First-principles data

CdGaSbS [R3m] / r2SCAN / mean electron effective mass 0.09 electron masses
Cd2 Pb1 S3 [Imm2, no. 44] / r2SCAN / mean electron effective mass 0.66 electron masses
Al2TeS2 [I41md] / r²SCAN+rVV10 / mean electron effective mass 0.52 electron masses
O6 Pd2 Ra1 Sr1 [P3m1, no. 156] / r²SCAN+D3(BJ) / mean electron effective mass 3.42 electron masses
Ga1 Mo4 Te8 [F-43m, no. 216] / r²SCAN+rVV10 / mean electron effective mass 8.00 electron masses
O1 Te1 Zr1 [P4/nmm, no. 129], ultrathin sheet, 1L nanosheet / PBEsol / mean electron effective mass 1.29 electron masses
BaSr2Y6O12 [P-6] / r2SCAN / mean electron effective mass 0.79 electron masses
Eu1 O6 Rh1 Sr3 [R-3c, no. 167] / r2SCAN / mean electron effective mass 41.00 electron masses
As1 Cl4 Rb1 [C2, no. 5] / PBEsol / mean electron effective mass 1.08 electron masses
As2 Cs2 Ga1 Li1 [Ibam, no. 72] / r²SCAN+rVV10 / mean electron effective mass 0.62 electron masses
BaSr2CaTe4 [P2/m] / MGGAC (remark: doubtful) / mean electron effective mass 0.38 electron masses
Al2PSb [I-42d], -1.6% uniaxial strain along [100] / MS1 / mean electron effective mass 0.35 electron masses